LuVO3 (Pnma): calculated and measured properties

Heat capacity at 300 K: calculated: r2SCAN+U 97 J/(K mol LuVO3) | measured: 99.6 J/(mol K) (heat capacity, 298 K)
Curie-Weiss temperature: calculated: r2SCAN fit to orders 133 K; r2SCAN+U 71 K | measured: -250 K; -220 K (distorted perovskite, annealed sample, magnetic susceptibility)